compound & space group & method & C$_V$,m at 50 K [J/(mol K)] & C$_V$,m at 100 K [J/(mol K)] & C$_V$,m at 200 K [J/(mol K)] & C$_V$,m at 298 K [J/(mol K)] & C$_V$,m at 600 K [J/(mol K)] & C$_V$,m at 1000 K [J/(mol K)] & measured \\
\hline
hexagonal Li2O2 & P63/mmc & r²SCAN & 3.2 & 20.4 & 54.4 & 72.8 & 91.2 & 96.4 & heat capacity = 16.9 cal/(mol K) (hexagonal, 298 K) \\
BaIn$_2$Te$_4$ & P4/nbm, no. 125 & r2SCAN+rVV10 & 98.7 & 144.9 & 165.9 & 170.8 & 173.6 & 174.3 & - \\
Sc$_2$V$_2$O$_7$ & P-1, no. 2 & r2SCAN+U & 22 & 74 & 160 & 206 & 253 & 266 & - \\
Li2BeCl4 & Pnma & r²SCAN & 36.4 & 88.9 & 135.8 & 153.3 & 168.7 & 172.2 & - \\
ScAl$_3$N$_4$ & Cm, no. 8 & r²SCAN & 5.6 & 29.6 & 87.2 & 128.0 & 176.0 & 190.4 & - \\
YScO2S & P4mm & r²SCAN & 14.5 & 44.5 & 83.0 & 101.0 & 117.5 & 122.0 & - \\
Ca$_2$Al$_2$SiO$_7$ & P2$_1$, no. 4 & r²SCAN & 26 & 80 & 158 & 204 & 265 & 286 & Ca2Al2SiO7 (gehlenite, P-421m): heat capacity = 204.6 J/(mol K) (296.23 K) \\
MgMo$_2$O$_2$(PO$_4$)$_2$ & P-1, no. 2 & r2SCAN+U & 27 & 90 & 190 & 249 & 327 & 356 & - \\